{"formula": "ZnV2O4", "sg": "P1", "xc": "r2SCAN+U", "total spin moment per formula unit [μB]": 1.00}